DFT results

| Compound | Space group | Theory | Remark | Result |
|---|---|---|---|---|
| CsSrI₃ | P1, No. 1 | PET-OMat-S (machine-learned potential) | - | unit cell volume 276.1 Å³; number of formula units Z 1 |
| VNb₂C | P6₃/mmc, No. 194 | DFT-PBEsol | not the ground state | cell volume V 111.2 Å³; number of formula units Z 2 |
| SnPbSi₂O₈ | Cmmm, No. 65 | DFT-PBEsol | - | unit cell volume 248.8 Å³; number of atoms in the cell 24 |
| BaCuAs | P2₁3, No. 198 | PET-OMAD-S+D3(BJ) (machine-learned potential) | - | unit cell volume 277.9 Å³; number of formula units Z 4; volume per atom 23.16 Å³ |
| BiInO₃ | Pnma, No. 62 | DFT-HSE06 | - | cell volume V 273.4 Å³; number of atoms in the cell 20 |
| HfAuZn₂ | Fm-3m, No. 225 | DFT-r2SCAN | - | unit cell volume (16 atoms) 259.2 Å³ |
| BaSrLaHfO6 | Cm | DFT-PBEsol | - | cell volume (20 atoms) 316.5 Å³ |
| double perovskite Ba2ScTaO6 | Fm-3m | DFT-PBEsol | - | unit cell volume (40 atoms) 549.3 Å³; volume per atom 13.73 Å³ |
| ZnAl2SiN4 | Pm | DFT-PBE | - | unit-cell volume 85.29 Å³; number of formula units Z 1 |
| cubic Laves phase LuIr₂ | - | vdW-DF2 | - | unit cell volume (Z = 8) 457.4 Å³; volume per atom 19.06 Å³ |
| Ir₃Co₄Ni | P4mm, No. 99 | optPBE-vdW | - | cell volume (8 atoms) 99.43 Å³; volume per atom 12.43 Å³ |
| C₃₆H₂₀Fe₄O₁₂P₂S₂ | P-1, No. 2 | r2SCAN+rVV10 | - | unit cell volume (76 atoms) 934.8 Å³; volume per atom 12.30 Å³ |
| NiFe | R-3m, No. 166 | EAM (force field) | - | cell volume V (hexagonal axes, Z = 3) 67.43 Å³; volume per atom 11.24 Å³ |
| Hf₃NbO₈ | Amm2, No. 38 | DFT-r2SCAN | - | cell volume 260.6 Å³; number of formula units Z 2; volume per atom 10.86 Å³ |
| Cr₄O₅ | Cmcm, No. 63 | MACE-MPA-0 (machine-learned potential) | - | volume of the conventional unit cell (36 atoms) 382.1 Å³; volume per atom 10.61 Å³ |
| CuN₃ | I4₁/amd, No. 141 | r2SCAN+rVV10 | - | unit cell volume 364.2 Å³; number of atoms in the cell 32; volume per atom 11.38 Å³ |
| Mg₅NbO₆ | C2/m, No. 12 | SevenNet-0 (machine-learned potential) | - | volume of the unit cell (24 atoms) 244.5 Å³ |
| CdSbO₂F | P2₁/c, No. 14 | HSEsol | - | cell volume V 361.6 Å³; number of atoms in the cell 20 |
| Cu₂HgSnSe₃S | Cm, No. 8 | DFT-HSE06 | - | cell volume (Z = 2) 384.8 Å³ |
| Hf₃TaC₄ | P4/mmm, No. 123 | PET-MAD-S 1.6 (machine-learned potential) | - | unit cell volume (8 atoms) 96.68 Å³; volume per atom 12.09 Å³ |
| TiMo₃ | P2/m, No. 10 | DFT-PBEsol | - | cell volume 61.04 Å³; number of atoms in the cell 4; volume per atom 15.26 Å³ |
| InAl₂GaO₆ | R3, No. 146 | DFT-PBE | - | conventional cell volume (hexagonal axes) 300.3 Å³; number of atoms in the cell 30 |
| Rb₂PdC₂ | P-3m1, No. 164 | DFT-PBE | - | unit cell volume (5 atoms) 136.2 Å³ |
| Hf4ZnP | I422 | DFT-r2SCAN | - | unit cell volume 221.6 Å³; number of formula units Z 2 |
| CoPS | Pmn2₁, No. 31 | DFT-PBEsol | - | volume of the unit cell (Z = 2) 78.25 Å³ |
| SbSeI | P2₁/m, No. 11 | r2SCAN+rVV10 | - | volume of the conventional unit cell (6 atoms) 207.0 Å³; volume per atom 34.50 Å³ |
| Ba₄HfZr₃S₁₂ | P-1, No. 2 | PET-OMAD-S (machine-learned potential) | - | volume of the unit cell 484.8 Å³; number of atoms in the cell 20 |
| Cs₂CeU₂Se₆ | C2/m, No. 12 | r2SCAN+rVV10 | - | unit cell volume (22 atoms) 805.2 Å³; volume per atom 36.60 Å³ |
| SrMgBi₄O₈ | Cm, No. 8 | HSE06+D3 | - | unit cell volume (28 atoms) 478.2 Å³; volume per atom 17.08 Å³ |
| Ti4GaSn | P-6m2 | DFT-r2SCAN | - | unit-cell volume (Z = 1) 102.7 Å³ |
| La₂CdO | Cmcm, No. 63 | DFT-r2SCAN | - | volume of the unit cell 381.0 Å³; number of atoms in the cell 16; volume per atom 23.81 Å³ |
| CuGa₃As₂Se₂ | P-4m2, No. 115 | DFT (LDA) | - | volume of the unit cell 173.5 Å³; number of formula units Z 1; volume per atom 21.69 Å³ |